Computed values

Q: What does GGA-PBEsol give for tetragonal InCd2LiSe4 (space group I-42m, #121)?
A: The unit cell volume is 433.0 Å³, the number of formula units Z is 2 and the volume per atom is 27.06 Å³.

Q: What does GGA-PBEsol give for trigonal MnLaSbO6 (space group P312, #149)?
A: The conventional cell volume is 117.6 Å³ and the number of atoms in the cell is 9.

Task: estimate the r²SCAN result for LaNi4B (space group P6/mmm).
Answer: volume of the unit cell 154.6 Å³ and number of formula units Z 2

Task: estimate the LDA result for orthorhombic Pb8S7Se (space group Fmm2, #42).
Answer: volume of the unit cell 1558 Å³ and number of formula units Z 4

Q: What does PBE+D3(BJ) give for trigonal GaAlIn2SSe3 (space group P3m1, #156)?
A: The unit cell volume (8 atoms) is 208.2 Å³ and the volume per atom is 26.02 Å³.

Q: What does GGA-PBEsol give for orthorhombic AlMoNb2 (space group Ama2, #40)?
A: The cell volume is 259.6 Å³ and the number of atoms in the cell is 16.

Task: estimate the GGA-PBEsol result for cubic PdZnP (space group F-43m, #216).
Answer: cell volume V (12 atoms) 184.6 Å³

Q: What does rev-vdW-DF2 give for monoclinic VTiHfSe6 (space group Cm, #8)?
A: The cell volume (Z = 2) is 397.7 Å³ and the volume per atom is 22.09 Å³.

Task: estimate the r²SCAN result for orthorhombic Rh13Mn3 (space group Amm2, #38).
Answer: cell volume (Z = 2) 439.4 Å³ and volume per atom 13.73 Å³

Task: estimate the r2SCAN+rVV10 result for C10H8ClNO (space group P-1).
Answer: volume of the conventional unit cell 398.2 Å³, number of atoms in the cell 42 and volume per atom 9.480 Å³

Task: estimate the GFN1-xTB (tight binding) result for cubic Al4SbAs3 (space group P-43m, #215).
Answer: volume of the conventional unit cell (8 atoms) 180.9 Å³

Task: estimate the r2SCAN+rVV10 result for rhombohedral LuOCl (lutetium oxide chloride) (space group R-3m, #166).
Answer: volume of the unit cell (hexagonal axes, Z = 6) 325.4 Å³

Task: estimate the PET-MAD-S 1.6+D3(BJ) (machine-learned potential) result for orthorhombic SnTiBa2O6 (space group Pmm2, #25).
Answer: cell volume 134.2 Å³, number of formula units Z 1 and volume per atom 13.42 Å³

Q: What does PET-OMAD-S+D3(BJ) (machine-learned potential) give for InGaSSe (space group P3m1)?
A: The unit cell volume is 93.41 Å³ and the number of formula units Z is 1.

Task: estimate the HSE result for tetragonal Ga6NiLi (space group P4/mmm, #123).
Answer: cell volume (Z = 1) 137.4 Å³

Task: estimate the r²SCAN result for tetragonal Pd9VZr2 (space group P4/mmm, #123).
Answer: volume of the conventional unit cell (12 atoms) 186.8 Å³

Task: estimate the HSE result for rhombohedral Zn2SeTe (space group R3m, #160).
Answer: cell volume (hexagonal axes) 312.1 Å³, number of formula units Z 3 and volume per atom 26.01 Å³

Task: estimate the r²SCAN result for rhombohedral RuNi (space group R-3m, #166).
Answer: conventional cell volume (hexagonal axes) 73.02 Å³ and number of atoms in the cell 6

Q: What does r2SCAN+rVV10 give for Tl3ScSb2Se6 (space group C2/m)?
A: The unit cell volume (24 atoms) is 658.1 Å³.

Q: What does r2SCAN+rVV10 give for rhombohedral Au2Ti3C2 (space group R-3m, #166)?
A: The volume of the conventional unit cell (hexagonal axes) is 279.3 Å³, the number of formula units Z is 3 and the volume per atom is 13.30 Å³.

Task: estimate the r²SCAN result for triclinic Al2Fe4Y3 (space group P-1, #2).
Answer: cell volume V 322.9 Å³ and number of formula units Z 2

Q: What does r²SCAN give for Na3TiCo2O6 (space group C2/m)?
A: The cell volume is 248.3 Å³ and the number of atoms in the cell is 24.

Q: What does PET-MAD-S 1.6+D3(BJ) (machine-learned potential) give for rhombohedral ZnMgO2 (space group R3m, #160)?
A: The unit cell volume (hexagonal axes) is 140.2 Å³ and the number of formula units Z is 3.

Task: estimate the r²SCAN result for monoclinic CdS2O7 (cadmium pyrosulfate) (space group P2_1/c, #14).
Answer: volume of the unit cell 561.2 Å³ and number of atoms in the cell 40

Q: What does GGA-PBE give for cubic HgCsBr3 (space group Pm-3m, #221)?
A: The volume of the conventional unit cell is 182.8 Å³, the number of atoms in the cell is 5 and the volume per atom is 36.57 Å³.

Q: What does GGA-PBEsol give for orthorhombic In2Pd3As (space group Cmc2_1, #36)?
A: The cell volume V (24 atoms) is 442.3 Å³ and the volume per atom is 18.43 Å³.

Q: What does r2SCAN+SOC give for Hf5Zn (space group P-62m)?
A: The unit cell volume (Z = 1) is 125.4 Å³ and the volume per atom is 20.90 Å³.

Task: estimate the PBEsol+D3(BJ) result for w-indium mononitride.
Answer: cell volume (Z = 2) 62.39 Å³

Q: What does GFN1-xTB (tight binding) give for tetragonal Cu8Ag (space group I4/mmm, #139)?
A: The cell volume V is 262.1 Å³ and the number of atoms in the cell is 18.

Q: What does r²SCAN give for MnNi9Zn2 (space group P4/mmm)?
A: The unit cell volume (12 atoms) is 132.5 Å³.

Q: What does r²SCAN give for monoclinic InTi3 (space group P2_1/m, #11)?
A: The cell volume is 292.8 Å³ and the number of formula units Z is 4.

Task: estimate the PET-OMat-S (machine-learned potential) result for cubic FeCa3O4 (space group Pm-3m, #221).
Answer: unit cell volume 106.4 Å³ and number of formula units Z 1